r2SCAN+U+rVV10 run on TlMnInBr4 (P2_1/m, #11) finished: energy above hull = 64 meV/atom, density = 5.03 g/cm³, formation energy with spin-orbit coupling = -0.946 eV/atom
r2SCAN+U run on FeSiF6 (P-1, #2) finished: energy above hull = 0.0 meV/atom, density = 3.59 g/cm³
r2SCAN+U run on CoAlPaO6 (P312, #149) finished: energy above hull = 61 meV/atom, density = 7.05 g/cm³, formation energy with spin-orbit coupling = -2.774 eV/atom
r2SCAN+rVV10 run on Tl2ThI4Cl2 (C2/m, #12) finished: energy above hull = 57 meV/atom, cohesive energy = 3.55 eV/atom, density = 5.90 g/cm³, formation energy with spin-orbit coupling = -1.337 eV/atom
r2SCAN+rVV10 run on (NH4)2Si(NH3)S3·2NH3 (P-1, #2) finished: energy above hull = 0.0 meV/atom, cohesive energy = 3.46 eV/atom, density = 1.37 g/cm³
r2SCAN run on Cs (Fm-3m) finished: energy above hull = 0.0 meV/atom, cohesive energy = 0.68 eV/atom, density = 1.77 g/cm³ [measured: Cs (Im-3m): cohesive energy = 76 kJ/mol, or 0.788 eV per atom (atomization enthalpy), density = 1.87 g/cm³ (293 K)]
r2SCAN run on Cs2CaSnF6 (Fm-3m, #225) finished: energy above hull = 74 meV/atom, cohesive energy = 4.35 eV/atom, density = 4.51 g/cm³, formation energy with spin-orbit coupling = -3.149 eV/atom
r2SCAN run on Ra3Tc2O8 (R-3m) finished: energy above hull = 23 meV/atom, cohesive energy = 5.37 eV/atom, density = 7.15 g/cm³, formation energy with spin-orbit coupling = -2.315 eV/atom
r2SCAN+U+rVV10 run on FeVCl6 (C2/c, #15) finished: energy above hull = 0.0 meV/atom, density = 2.87 g/cm³
r2SCAN+rVV10 run on CsNdZnTe3 (Cmcm, #63) (remark: 4f levels left out) finished: energy above hull = 0.0 meV/atom, density = 5.42 g/cm³, formation energy with spin-orbit coupling = -1.297 eV/atom [measured: density = 5.45 g/cm³ (orthorhombic, 153 K, calculated from X-ray cell)]
r2SCAN run on Al17O21N3 (P1) finished: energy above hull = 52 meV/atom, cohesive energy = 6.31 eV/atom, density = 3.70 g/cm³
r2SCAN+rVV10 run on C4H10N2O10Zn (C2/c, #15) finished: energy above hull = 477 meV/atom, cohesive energy = 4.09 eV/atom, density = 2.19 g/cm³
r2SCAN+U run on CsRb2UBr6 (P2_1/c, #14) finished: energy above hull = 26 meV/atom, density = 3.94 g/cm³
r2SCAN+rVV10 run on Tl2NpCl6 (P21/c) finished: energy above hull = 0.0 meV/atom, cohesive energy = 3.76 eV/atom, density = 5.36 g/cm³, formation energy with spin-orbit coupling = -1.769 eV/atom
r2SCAN+rVV10 run on Sr3EuN2I2 (P3m1, #156) finished: energy above hull = 12 meV/atom, cohesive energy = 3.96 eV/atom, density = 5.55 g/cm³, formation energy with spin-orbit coupling = -1.361 eV/atom
r2SCAN run on chromium nitride (P6_3/mmc, #194) finished: energy above hull = 22 meV/atom, cohesive energy = 4.98 eV/atom, density = 6.20 g/cm³ [measured: CrN (cubic, Fm-3m): density = 6.14 g/cm³ (theoretical); CrN (rock-salt, Fm-3m): cohesive energy = 5.15 eV per atom]
r2SCAN run on CeIn2WO8 (Cmmm) finished: energy above hull = 41 meV/atom, cohesive energy = 5.72 eV/atom, density = 7.19 g/cm³, formation energy with spin-orbit coupling = -2.427 eV/atom
r2SCAN+rVV10 run on K3LaCl6 (P2_1/c, #14) finished: energy above hull = 52 meV/atom, cohesive energy = 3.99 eV/atom, density = 2.46 g/cm³
r2SCAN+rVV10 run on C30H20Cd3N14S12 (P-1, #2) finished: energy above hull = 249 meV/atom, cohesive energy = 4.84 eV/atom, density = 2.02 g/cm³
r2SCAN+U+rVV10 run on Mg3CrBr8 (C2/m, #12) finished: energy above hull = 10 meV/atom, density = 3.99 g/cm³
r2SCAN+rVV10 run on C31H16BF13N2 (P1) finished: energy above hull = 312 meV/atom, cohesive energy = 5.34 eV/atom, density = 1.73 g/cm³
r2SCAN+rVV10 run on AuSBr (P2_1/c, #14) finished: energy above hull = 18 meV/atom, cohesive energy = 2.91 eV/atom, density = 6.92 g/cm³, formation energy with spin-orbit coupling = -0.127 eV/atom
r2SCAN run on TlCd3(CO3)4 (R32, #155) finished: energy above hull = 47 meV/atom, cohesive energy = 4.88 eV/atom, density = 5.26 g/cm³, formation energy with spin-orbit coupling = -1.379 eV/atom
r2SCAN+rVV10 run on C16H17AlBrNS (P-1, #2) finished: energy above hull = 245 meV/atom, cohesive energy = 4.80 eV/atom, density = 1.57 g/cm³
r2SCAN+rVV10 run on C28H10F10 (P-1, #2) finished: energy above hull = 416 meV/atom, cohesive energy = 5.45 eV/atom, density = 1.66 g/cm³
r2SCAN+rVV10 run on ZrP2S6 (R3, #146) finished: energy above hull = 11 meV/atom, cohesive energy = 4.29 eV/atom, density = 2.70 g/cm³
r2SCAN run on PbMgNpO6 (P-31c, #163) finished: energy above hull = 66 meV/atom, cohesive energy = 5.16 eV/atom, density = 8.14 g/cm³, formation energy with spin-orbit coupling = -2.286 eV/atom
r2SCAN run on Gd2SCl4 (C2/c, #15) finished: energy above hull = 2 meV/atom, cohesive energy = 4.86 eV/atom, density = 4.85 g/cm³
r2SCAN run on Eu2Si5N8 (Pmn2_1, #31) finished: energy above hull = 0.0 meV/atom, cohesive energy = 5.78 eV/atom, density = 5.11 g/cm³
r2SCAN run on Cs4CdZnPb2 (C2/m, #12) finished: energy above hull = 2 meV/atom, cohesive energy = 1.62 eV/atom, density = 4.99 g/cm³, formation energy with spin-orbit coupling = -0.268 eV/atom
r2SCAN+rVV10 run on CsKCu2I4 (I222, #23) finished: energy above hull = 95 meV/atom, cohesive energy = 2.85 eV/atom, density = 4.18 g/cm³, formation energy with spin-orbit coupling = -0.864 eV/atom
r2SCAN run on Li2PaRuO6 (R-3, #148) finished: energy above hull = 47 meV/atom, cohesive energy = 5.69 eV/atom, density = 6.42 g/cm³, formation energy with spin-orbit coupling = -2.421 eV/atom